First-principles data

DFT-PBEsol run on Cs2RbTl3I6 (C2/m) finished: cell volume = 1123 Å³, number of formula units Z = 2
MACE-MPA-0 (machine-learned potential) run on ordered Cd0.5Zn0.5SnO3 (R3) finished: cell volume (hexagonal axes, 30 atoms) = 379.7 Å³, volume per atom = 12.66 Å³
r2SCAN+D3(BJ)-ATM run on TiGeO4 (P2/c) finished: cell volume (12 atoms) = 115.6 Å³
DFT-PBE run on Ir finished: cell volume = 58.06 Å³, number of atoms in the cell = 4